{"formula": "HfTiN₂", "sg": "#194", "case": "neutral antisite Hf on the Ti sublattice (Hf_Ti), 32-atom cell, from the pure elements", "xc": "rev-vdW-DF2", "remark": "doubtful: it includes the strain energy of another functional's geometry", "defect formation energy [eV]": -0.20}